Simulation summary

Crystal & Space group & System & Functional & Average volume per atom [Å3/atom] \\
\hline
PtCu3 & Pm-3m & - & PET-OMAD-S (machine-learned potential) & 12 \\
FeB-type titanium monosilicide & No. 62 & biaxial ε_∥ = +0.5%, (001) plane & PBEsol & 15 \\